DFT results

Crystal; Space group; Theory; Remark; Result
indium aluminum fluoride In2AlF9; P321; r²SCAN; -; "refractive index n⊥ for polarisation normal to c 1.404; refractive index for polarisation parallel to the c-axis 1.408"
LiZn2GaS4; I-42m; r²SCAN+D4; -; total (electronic + ionic) dielectric constant 7.9
K2GeF4; Cmcm; r²SCAN shifted to the HSE06 gap; -; "direct-transition absorption onset at α = 1 × 10⁴ cm⁻¹ 3.52 eV; calculated excess of the optical onset over the energy gap 0.15 eV; direct-transition absorption onset at α = 10 × 10⁴ cm⁻¹ 3.52 eV; absorption coefficient at 589 nm from direct transitions 0.00 per μm; ideal PCE at 0.5 μm absorber thickness (direct transitions only) 1.2 %"
calcium molybdenum oxide Ca3Mo2O9; C2/c; HSE; without LO-TO splitting; highest optical phonon frequency at Γ 896 cm^-1